Computed values

r²SCAN run on hexagonal hafnium thallium indium carbide (Hf4TlInC2) in P-6m2 finished: worst-axis ρ0λ = 84.4 ×10⁻¹⁶ Ω m²
r2SCAN+rVV10 run on orthorhombic zinc monoantimonide in Imm2 finished: worst-axis ρ0λ = 89.2 ×10⁻¹⁶ Ω m²
r²SCAN run on CaZnGe in P63/mmc finished: worst-axis ρ0λ = 147 ×10⁻¹⁶ Ω m²
r²SCAN run on BaCa2Zn in I4/mmm finished: worst-axis ρ0λ = 36.1 ×10⁻¹⁶ Ω m²
r²SCAN run on orthorhombic FeCo2Al8 intermetallic in Immm finished: worst-axis ρ0λ = 51.2 ×10⁻¹⁶ Ω m²
r²SCAN run on monoclinic CaCuAg intermetallic in P21/c finished: worst-axis ρ0λ = 20.2 ×10⁻¹⁶ Ω m²
r²SCAN run on tetragonal HfMnIn5 intermetallic in P4/mmm finished: worst-axis ρ0λ = 26.7 ×10⁻¹⁶ Ω m²
r²SCAN run on Mg2Pt3In in P-3m1 finished: worst-axis ρ0λ = 9.77 ×10⁻¹⁶ Ω m²
r²SCAN run on BaIr2Sn2 in I4/mmm finished: worst-axis ρ0λ = 35.8 ×10⁻¹⁶ Ω m²
r²SCAN run on orthorhombic FePt4Zn3 intermetallic in Pmma finished: worst-axis ρ0λ = 20.6 ×10⁻¹⁶ Ω m², spin polarization of the current = 51 %
r²SCAN run on YMg3Zn8 in P3m1 finished: worst-axis ρ0λ = 21.0 ×10⁻¹⁶ Ω m²
r2SCAN+rVV10 run on monoclinic barium silver nitride (Ba8AgN2) in C2/m finished: worst-axis ρ0λ = 97.6 ×10⁻¹⁶ Ω m², spin polarization of the current = 13 %